Simulation summary

PBEsol run on Ca2AgAuCu2Si4 (space group C222) finished: volume of the conventional unit cell (20 atoms) = 343.3 Å³